- MoSi2-type FeAl2: DFT (r2SCAN) logarithmic volume derivative of the magnetic moment 6.80, B 125 GPa
- monoclinic In1 Mn1 Pd3 (C2/c): DFT (r2SCAN) E_form -0.5 eV/atom
- monoclinic Se6 Ta2 V1 (C2/m): r²SCAN+rVV10 absolute local spin moment on V including SOC 1.95 Bohr magnetons
- tetragonal BaNi2As2 (I4/mmm), (101) surface, ending in half a plane of Ba over Ni: DFT (r2SCAN) surface energy per unit area 0.8 J/m2